| Formula | Symmetry | Functional | Remark | Result |
|---|---|---|---|---|
| gadolinium hexaboride (GdB6) | No. 221 | GGA-PBEsol | other calculations of this phase find no net moment | magnetic moment 6.76 μB per formula unit |
| Li2Ni2SeO6 | No. 12 | PBE+U | - | net magnetic moment 0.00 μB/formula unit |
| RbCeHgO3 | No. 65 | r²SCAN | - | magnetic moment 0.00 μB per formula unit |
| Th3C5 | No. 5 | r²SCAN+rVV10 | - | total magnetic moment per formula unit 0.00 μB |
| ThFe2Al10 | No. 63 | r²SCAN | - | magnetic moment per formula unit 0.00 μB |
| NaTi4Te8 | No. 166 | r²SCAN+rVV10 | the magnetic order is undecided | magnetic moment 1.19 μB per formula unit |
| NiCo6Ge | No. 187 | GGA-PBEsol | another spin order may be lower | total magnetic moment per formula unit 9.27 μB |
| thallium sesquioxide (Tl2O3) | No. 166 | r²SCAN | - | net moment 0.00 μB/formula unit |
| K2AsP2 | No. 69 | r²SCAN+rVV10 | - | magnetic moment 0.00 μB per formula unit |
| BaZnSi | No. 194 | GGA-PBE | - | magnetic moment per formula unit 0.00 μB |
| ScGaO3 | No. 12 | r²SCANh | - | total magnetic moment 0.00 μB per formula unit |
| Pb3I4Br2 | No. 166 | rev-vdW-DF2 | - | magnetic moment per formula unit 0.00 μB |
| BI3 | P63/m | HSE06+D3 | - | magnetic moment 0.00 μB/formula unit |
| calcite lutetium orthoborate | No. 167 | r²SCAN0 | - | magnetic moment 0.00 μB/formula unit |
| LiTlCa2O4 | I4/mmm | r²SCAN+rVV10 | - | magnetic moment 0.00 μB/formula unit |
| MnIr6Al5 | Cmmm | r²SCAN | - | total magnetic moment 4.57 μB per formula unit |
| ZnFe2V3O11 | No. 2 | r²SCAN+U | - | total spin moment 0.00 μB per formula unit |
| RuAs4 | No. 2 | r²SCAN | - | total magnetic moment per formula unit 0.00 μB |
| Ta2CuSnAs4 | No. 121 | r²SCAN | - | net magnetic moment 0.00 μB/formula unit |
| MnFeGe | No. 59 | PBEsol+SOC | other calculations of this phase find no net moment | net moment per formula unit 4.74 μB |
| RbMo2NiO7 | No. 13 | PBE+U | another spin order may be lower | total spin moment per formula unit 3.00 μB |
| RhHg3 | Cmmm | r²SCAN+rVV10 | - | magnetic moment 0.00 μB per formula unit |
| RuCo2Ni2 | C2/m | PBEsol+SOC | another spin order may be lower | total magnetic moment per formula unit 4.20 μB |
| Ru5Al6 | No. 71 | r²SCAN | - | net moment 0.00 μB/formula unit |